When Zr2ZnIn in I4/mmm is calculated with BEEF-vdW (remark: doubtful: it includes the strain energy of another functional's geometry), the formation enthalpy is -0.25 eV per atom.
We ran GGA-PBEsol on RuNbTi₂N₄ in P-6m2, #187 and found that its formation enthalpy is -0.99 eV per atom.
When Ag₂SiTe₃ in Cc, #9 is calculated with r²SCAN, the formation enthalpy is -0.10 eV per atom.
We ran r2SCAN+U+rVV10 on CrLiNa₂Br₆ in R3, #146 and found that its formation enthalpy is -1.43 eV per atom.
We ran DFT-LDA on Cr5B3 in I4/mcm and found that its formation enthalpy is -0.46 eV per atom. Experiment gives it a formation enthalpy of -248.9 kJ/mol (tetragonal, 298 K).
When Ba2GaAsN in P21/m is calculated with r2SCAN+rVV10, the formation enthalpy is -0.94 eV per atom.
When Ir₄YSr in F-43m, #216 is calculated with RPA@r2SCAN (remark: doubtful: it includes the strain energy of another functional's geometry), the formation enthalpy is -0.54 eV per atom.
We ran r²SCAN on Nb₂NiMg₂O₈ in C2/c, #15 and found that its formation enthalpy is -2.69 eV per atom.
We ran PET-MAD-S 1.6 (machine-learned potential) on GaInPAs in Pmm2, #25 and found that its formation enthalpy is -0.40 eV per atom.
We ran r²SCAN on AuBa₂Ge₃ in Fmmm, #69 and found that its formation enthalpy is -0.73 eV per atom.
We ran r2SCAN+rVV10 on C₁₂H₁₆Cl₂MnN₂O₃ in P-1, #2 and found that its formation enthalpy is -0.38 eV per atom.
We ran GGA-PBEsol on Ru₂CoLa₆Ba₃ in P-31m, #162 and found that its formation enthalpy is -0.09 eV per atom.
When Pt₅RhHf₂ in Pbam, #55 is calculated with r²SCAN, the formation enthalpy is -1.12 eV per atom.
We ran r²SCAN on Ti₆CN in P-31c, #163 and found that its formation enthalpy is -0.78 eV per atom.
We ran HSE on wurtsalt ZnZrN2 in P3m1 and found that its formation enthalpy is -1.02 eV per atom.
When Ca2La3Fe2Nb2P2N7 in I4/mmm is calculated with r²SCAN, the formation enthalpy is -1.29 eV per atom.
When Ca₃N₂ in P-1, #2 is calculated with r²SCAN, the formation enthalpy is -0.87 eV per atom. Experimentally, Ca3N2 (Ia-3) has a formation enthalpy of -108.2 kcal/mol (298 K).
We ran DFT-LDA on In₄As₃Sb in P-4m2, #115 (remark: doubtful: it includes the strain energy of another functional's geometry) and found that its formation enthalpy is -0.15 eV per atom.
We ran r²SCAN on AuCu₄Sr₂As₃ in P-4m2, #115 and found that its formation enthalpy is -0.57 eV per atom.
We ran r²SCAN on Ir₅CoTa₂ in Amm2, #38 and found that its formation enthalpy is -0.64 eV per atom.
When BaCu3Si in P4/nmm is calculated with r²SCAN, the formation enthalpy is -0.14 eV per atom.
When Nowotny–Juza CdLiP is calculated with HSE, the formation enthalpy is -0.55 eV per atom.
We ran GGA-PBEsol on Mo2C in Pnma and found that its formation enthalpy is -0.18 eV per atom. As measured, Mo2C (β, hexagonal, P63/mmc) has a formation enthalpy of -46 kJ/mol, or -0.159 eV/atom (298 K).
When K₃O₄Cl in I4/mmm, #139 is calculated with GGA-PBEsol, the formation enthalpy is -1.09 eV per atom.